rhombohedral SbI3 (R-3)
functional: PBE+D3(BJ)
volume of the conventional unit cell (hexagonal axes, Z = 6): 968.6 Å³

Al2AsSb (P3m1, trigonal)
functional: PET-MAD-S 1.6 (machine-learned potential)
volume of the conventional unit cell: 104.8 Å³
number of formula units Z: 1

Sr-Pt-Zn compound Sr2PtZn (R3m, rhombohedral)
functional: optB86b-vdW
volume of the conventional unit cell (hexagonal axes, Z = 3): 386.4 Å³

cubic perovskite O3PbZr
functional: PBEsol
volume of the conventional unit cell: 70.98 Å³
number of formula units Z: 1

titanium telluride TiTe5 (Cmcm, orthorhombic)
functional: LDA
volume of the conventional unit cell (Z = 4): 711.1 Å³
volume per atom: 29.63 Å³

Ni-Cu compound NiCu4 (I4/m, tetragonal)
functional: HSE03
volume of the conventional unit cell: 116.1 Å³
number of formula units Z: 2

barium gold oxide BaAuO2 (C2/m, monoclinic)
functional: r²SCAN
volume of the conventional unit cell: 288.9 Å³
number of atoms in the cell: 16

AmAtO (P4/nmm, tetragonal)
functional: r2SCAN+rVV10
volume of the conventional unit cell (6 atoms): 155.6 Å³

chromium copper nitride Cr3CuN (Pm-3m, cubic)
functional: r²SCAN
remark: doubtful: a missing or small moment may come from starting with too little spin, or none
volume of the conventional unit cell (5 atoms): 53.06 Å³

Pd-Ga compound Pd2Ga (Pnma, orthorhombic)
functional: r²SCAN
volume of the conventional unit cell: 175.2 Å³
number of atoms in the cell: 12
volume per atom: 14.60 Å³

AsSb3Sc4Se8Te4 (R3m, rhombohedral)
functional: LDA
volume of the conventional unit cell (hexagonal axes): 1512 Å³
number of atoms in the cell: 60

η-Nb3Fe3N (Fd-3m)
functional: r²SCAN
volume of the conventional unit cell (112 atoms): 1497 Å³

strontium scandium ruthenium oxide Sr2ScRuO6 (P-1, triclinic)
functional: r²SCAN
volume of the conventional unit cell (Z = 1): 126.5 Å³
volume per atom: 12.65 Å³

potassium sodium vanadium oxide KNa2VO4 (I-42m, tetragonal)
functional: r2SCAN+rVV10
volume of the conventional unit cell (16 atoms): 234.1 Å³

BiPPbSn (R3m, rhombohedral)
functional: PBE+D3(BJ)
volume of the conventional unit cell (hexagonal axes, Z = 3): 447.2 Å³
volume per atom: 37.27 Å³

Ta-Ga compound Ta5Ga3 (I4/mcm, tetragonal)
functional: r²SCAN
volume of the conventional unit cell: 530.9 Å³
number of formula units Z: 4